[HSE06] Ba₂NpO₆Sr in #14: theoretical minimum direct band gap = 4.37 eV